Simulation summary

| Compound | Symmetry | Case | Method | Remark | Result | measured |
|---|---|---|---|---|---|---|
| InSi₁₈As₆ | P1 | - | r2SCAN | - | density 3.34 g/cm³; energy above competing phases 85 meV/atom; cohesive energy 4.14 eV/atom; states at Fermi level 0.20 per eV per atom | - |
| Y2AuPd3 | P4mm | +1% uniaxial strain along [100] | PBEsol | doubtful | density of states within about 0.2 eV of the Fermi level 0.439 states/eV per atom | - |
| Ba₂FePtO₆ | Fm3̄m | - | r2SCAN+U | - | elastic constant (C11) 255 GPa; elastic constant (C12) 116 GPa; elastic constant (C44) 96.3 GPa | - |
| RbNaPtS2 | Cmc21 | - | r2SCAN shifted to the HSE06 gap | - | refractive index at 589 nm (along a) 2.80; refractive index at 589 nm (along b) 2.20; refractive index at 589 nm (along c) 2.26 | - |
| B₉C₂N₉ | R3m | - | r2SCAN | - | volume 6 Å³ per atom | - |
| YZrNi₂P₂ | P6₃/mmc | - | r2SCAN | - | field gradient Vzz (Ni) 1.98 ×10²¹ V/m²; field gradient's asymmetry (Ni) 0.00; quadrupole coupling size (Ni) 7.77 MHz; highest NQR line (Ni) 3.89 MHz; field gradient Vzz (P) -0.79 ×10²¹ V/m²; field gradient's asymmetry (P) 0.00 | - |
| C4Cl3CoO4Sn | R3 | - | HSE06+BSE | - | energy of the lowest bright exciton 3.329 eV | - |
| CdZn₃O₄ | R3̄m | ε_biax = -1% in the (0001) plane | SevenNet-0+D3(BJ) (machine-learned potential) | - | volume 11 Å³ per atom | - |
| NaAl₂Ge₂ | P6₃/mmc | - | r2SCAN | - | computed band gap 0.0 eV | - |
| orthorhombic CuS | Cmcm | - | r2SCAN | - | energy of formation -0.3 eV per atom | CuS (P63/mmc): formation enthalpy -53.1 kJ/mol, or -0.275 eV/atom (298 K) |
| Hf2Ti2N3 | I4/mmm | - | r2SCAN+rVV10 | doubtful: it includes the strain energy of another functional's geometry | energy of formation -1.8 eV per atom | - |
| CsK₂CdCl₅ | Immm | - | r2SCAN+rVV10 | - | nearest neighbours (Cd–Cl) 2.54 Å; nearest neighbours (K–Cl) 3.04 Å; nearest neighbours (Cs–Cl) 3.71 Å | - |